First-principles data

With Slack's formula on r²SCAN's elastic constants, we obtain for YWB4 [Pbam] a Slack-model lattice thermal conductivity κ$_{L}$ at 300 K of 50.5 W/m·K.